DFT results

Rh₂Ge/diamond(100) stack by r2SCAN with HSE06 band edges (remark: this method failed its lab check) -> n-type Schottky barrier height 4.63 eV, p-type Schottky barrier height 0.67 eV
PdH/3C-SiC(100) stack by r2SCAN with HSE06 band edges (remark: this method failed its lab check) -> n-type Schottky barrier height 0.83 eV, p-type Schottky barrier height 1.39 eV